PBEsol gives Hf2CSe [#194] a conventional cell volume (Z = 2) of 124.0 Å³ and a volume per atom of 15.50 Å³.
PET-OMAD-S (machine-learned potential) gives Ga3Sr3Si2GeH3 [#146] a conventional cell volume (hexagonal axes) of 655.5 Å³ and a number of formula units Z of 3.
r2SCAN+D3(BJ) gives orthorhombic SiP2 [#55] a conventional cell volume of 486.6 Å³ and a number of formula units Z of 8.
r2SCAN+rVV10 gives SnHfCuO5 [#14] a conventional cell volume (64 atoms) of 714.2 Å³.
r2SCAN+rVV10 predicts that SnAg2CdTe4 [#121] has a conventional cell volume of 532.8 Å³ and a number of formula units Z of 2.
r2SCAN+rVV10 predicts that HfMg2As [#10] has a conventional cell volume (Z = 12) of 996.0 Å³.
r2SCAN predicts that ordered Sn0.5Ge0.25Si0.25 [#143] has a conventional cell volume of 2127 Å³ and a number of atoms in the cell of 76.
r2SCAN predicts that Ga2In3As2Sb3 [#160] has a conventional cell volume (hexagonal axes) of 899.3 Å³ and a number of formula units Z of 3.
PET-OMat-S (machine-learned potential) predicts that Pt2Hf2S7Se [#8] has a conventional cell volume (24 atoms) of 522.5 Å³.
r2SCAN predicts that CsAgSnF6 [P312] has a conventional cell volume (Z = 1) of 194.8 Å³.
PBE gives Fe2MnB2 [#127] a conventional cell volume of 88.30 Å³, a number of formula units Z of 2 and a volume per atom of 8.830 Å³.
r2SCAN predicts that YRbS2 [#194] has a conventional cell volume of 218.9 Å³ and a number of atoms in the cell of 8.
PBEsol gives Zr2PbSrO6 [#25] a conventional cell volume (Z = 1) of 143.2 Å³.
MACE-MPA-0 (machine-learned potential) predicts that RuSr2BaSb2O6 [#156] has a conventional cell volume (12 atoms) of 202.1 Å³.
r2SCAN+rVV10 predicts that In2Se2S [R-3m] has a conventional cell volume (hexagonal axes, 15 atoms) of 367.0 Å³.
PBE+U predicts that SnNi2Eu2 [#127] has a conventional cell volume (Z = 2) of 224.7 Å³ and a volume per atom of 22.47 Å³.
PBE predicts that CuNa2Si2O6 [#14] has a conventional cell volume (22 atoms) of 296.8 Å³.
r2SCAN gives RhPrO3 [#62] a conventional cell volume (Z = 4) of 247.4 Å³.
r2SCAN+U gives FeMoSbO6 [P42nm] a conventional cell volume of 203.6 Å³ and a number of atoms in the cell of 18.
r2SCAN predicts that Sn4In2Ca3 [#12] has a conventional cell volume of 524.9 Å³ and a number of atoms in the cell of 18.
HSE06+D3(BJ) predicts that Ti4S5Te3 [#156] has a conventional cell volume of 247.9 Å³ and a number of formula units Z of 1.
LDA predicts that Nb3Cd [Pm-3n] has a conventional cell volume of 139.1 Å³ and a number of formula units Z of 2.
PBE predicts that SnSi2 [#225] has a conventional cell volume (Z = 4) of 285.2 Å³ and a volume per atom of 23.77 Å³.
PBEsol predicts that AlLi3 [#139] has a conventional cell volume (Z = 2) of 132.9 Å³ and a volume per atom of 16.61 Å³.
HSE06 predicts that Nb3ScYC4 [#8] has a conventional cell volume of 240.8 Å³ and a number of formula units Z of 2.
r2SCAN+rVV10 predicts that C12H23NO6 [P1] has a conventional cell volume (42 atoms) of 350.7 Å³.
PET-OMat-S (machine-learned potential) predicts that Mn2Co3Al [Cmmm] has a conventional cell volume of 137.9 Å³, a number of atoms in the cell of 12 and a volume per atom of 11.49 Å³.
LDA gives GaS [#194] a conventional cell volume of 68.73 Å³ and a number of formula units Z of 2.
r2SCAN+U predicts that NiZnF4 [#65] has a conventional cell volume (Z = 2) of 136.1 Å³.
PBEsol gives TiCuF6 [#2] a conventional cell volume (Z = 1) of 105.3 Å³.
HSE06 gives Tl2SBr3Cl3 [#42] a conventional cell volume (Z = 4) of 1065 Å³ and a volume per atom of 29.59 Å³.
r2SCAN+D4 gives GaBiS2 [#227] a conventional cell volume (64 atoms) of 1495 Å³.